* cubic NaBr(100) with a monoclinic CuAl(11-2) overlayer: r2SCAN+rVV10 (remark: this method failed a lab check: work of separation) work of separation 0.411 J/m²
* hexagonal MoTe2(0001) with a trigonal Te(10-10) overlayer, coincidence cell 2: r2SCAN+rVV10 work of separation 0.272 J/m², shortest distance across 3.56 Å, interface dipole 0.0335 eV
* rhombohedral RbHoSe2(0001) with a rhombohedral RbNdS2(0001) overlayer, coincidence cell 2: r2SCAN+rVV10 work of separation 1.20 J/m², shortest distance across 3.34 Å, interface dipole -0.117 eV
* t-HfO2(100) with an orthorhombic Ca3VN3(100) overlayer, coincidence cell 2: r2SCAN+rVV10 work of separation 1.39 J/m², shortest distance across 2.08 Å, interface dipole -1.07 eV
* tetragonal TlSe(110) with a hexagonal BeO(10-10) overlayer: r2SCAN+rVV10 work of separation 0.262 J/m², shortest distance across 2.96 Å, interface dipole -0.118 eV
* P4/nmm SrTiN2(001) on P21/m ZrS3(001): r2SCAN+rVV10 work of separation 0.51 J/m², shortest distance across 3.20 Å, interface dipole -1.92 eV
* cubic ZnTe(110) with a rhombohedral BaTiF6(11-20) overlayer: r2SCAN+rVV10 work of separation 0.14 J/m², shortest distance across 2.48 Å, interface dipole -0.12 eV
* tetragonal SrWO4(101) with a trigonal SrZn2P2(0001) overlayer: r2SCAN+rVV10 work of separation 0.62 J/m², shortest distance across 2.07 Å, interface dipole 1.54 eV
* orthorhombic Ag3PSe4(010) with a tetragonal MoSi2(110) overlayer: r2SCAN+rVV10 (remark: this method failed a lab check: work of separation) work of separation 1.35 J/m²
* cubic ZnSe(110) with a hexagonal GaN(11-20) overlayer: r2SCAN+rVV10 work of separation 0.869 J/m², shortest distance across 1.96 Å, interface dipole -0.307 eV
* monoclinic Y2SiO5(10-1) with a rhombohedral NaScO2(10-14) overlayer: r2SCAN+rVV10 work of separation 0.98 J/m², shortest distance across 2.18 Å, interface dipole -1.40 eV
* bixbyite-type Y2O3(110) with a Ga(010) overlayer: r2SCAN+rVV10 (remark: this method failed a lab check: a work of adhesion's change between two substrates) work of separation 1.00 J/m², work of adhesion (at most twice the metal's surface energy) 1.00 J/m², contact angle 104 degrees
* half-Heusler YPtSb(110) with an orthorhombic Ag2BaSnS4(001) overlayer: r2SCAN+rVV10 work of separation 1.36 J/m², shortest distance across 2.54 Å, interface dipole 1.05 eV
* monoclinic Ga2O3(100) with a face-centered cubic Au(110) overlayer, coincidence cell 2: r2SCAN+rVV10 (remark: this method failed a lab check: work of separation) work of separation 0.746 J/m²
* Pmmn Cu3Al(001) on Fm-3m Cu(100), fit 3: r2SCAN+rVV10 work of separation 3.23 J/m², shortest distance across 2.39 Å, contact potential 0.193 eV
* Pb(111) on VB(101) (CrB structure): r2SCAN+rVV10 work of separation 1.82 J/m², work of adhesion (at most twice the metal's surface energy) 0.93 J/m², contact angle 0 degrees, spacing 2.06 Å
* trigonal Er2O2Se(0001) with a hexagonal LaZn5(10-10) overlayer: r2SCAN+rVV10 (remark: this method failed a lab check: work of separation) work of separation 0.95 J/m²
* tetragonal MoO2(001) with a body-centered cubic Li(100) overlayer: r2SCAN+rVV10 work of separation 2.39 J/m², shortest distance across 1.89 Å, contact potential -1.23 eV
* trigonal AgScSe2(0001) with a monoclinic Ni3Sn4(20-1) overlayer: r2SCAN+rVV10 (remark: this method failed a lab check: work of separation) work of separation 1.49 J/m²
* orthorhombic AlGaN2(100) [wurtzite (11-20)] with a hexagonal WS2(0001) overlayer: r2SCAN+rVV10 work of separation 0.37 J/m², shortest distance across 3.03 Å, interface dipole -0.23 eV
* orthorhombic Ag3Sn(100) with a fcc Co(100) overlayer: r2SCAN+rVV10 work of separation 2.70 J/m², shortest distance across 2.59 Å, contact potential -0.12 eV
* sinoite-type Si2N2O(110) with an Ag(001) overlayer: r2SCAN+rVV10 (remark: this method failed its lab check) work of separation 1.18 J/m², work of adhesion (at most twice the metal's surface energy) 1.18 J/m², contact angle 95 degrees
* TiO2(100) [P42/mnm] with a L12-ordered CuAu3(100) overlayer: r2SCAN+rVV10 (remark: this method failed a lab check: work of separation) work of separation 0.77 J/m²
* face-centered cubic Au(111) with a CdI2-type PdTe2(0001) overlayer: r2SCAN+rVV10 work of separation 1.25 J/m², shortest distance across 2.71 Å, contact potential -0.354 eV
* rhombohedral perovskite-type LaAlO3(10−10) with a Mo(110) overlayer: r2SCAN+rVV10 (remark: this method failed a lab check: a work of adhesion's change between two substrates) work of separation 1.69 J/m², work of adhesion (at most twice the metal's surface energy) 1.69 J/m², contact angle 120 degrees
* C54 RuAl2(111) with a rhombohedral GeSb2Te4(0001) overlayer: r2SCAN+rVV10 work of separation 1.30 J/m², shortest distance across 2.63 Å
* monoclinic MnPS3(001) with a trigonal Ta2C(0001) overlayer: r2SCAN+rVV10 (remark: this method failed a lab check: work of separation) work of separation 2.78 J/m²
* tetragonal TeO2(100) with an orthorhombic ScSi(001) overlayer: r2SCAN+rVV10 (remark: this method failed a lab check: work of separation) work of separation 2.32 J/m²
* P-3m1 Ta2C(0001) on P63/mmc Zn(0001): r2SCAN+rVV10 work of separation 3.37 J/m², shortest distance across 2.63 Å, contact potential 0.85 eV
* zircon-type ScPO4(100) with an Ag(111) overlayer: r2SCAN+rVV10 (remark: this method failed a lab check: a work of adhesion's change between two substrates) work of separation 0.520 J/m², work of adhesion (at most twice the metal's surface energy) 0.523 J/m², contact angle 125 degrees
* InSe(0001) [P63/mmc] with a hexagonal Hf5Si3(0001) overlayer: r2SCAN+rVV10 (remark: this method failed a lab check: work of separation) work of separation 2.24 J/m²
* fcc Cu(100) with a rhombohedral B13C2(01-12) overlayer, coincidence cell 3: r2SCAN+rVV10 work of separation 3.40 J/m², shortest distance across 1.95 Å, contact potential 0.703 eV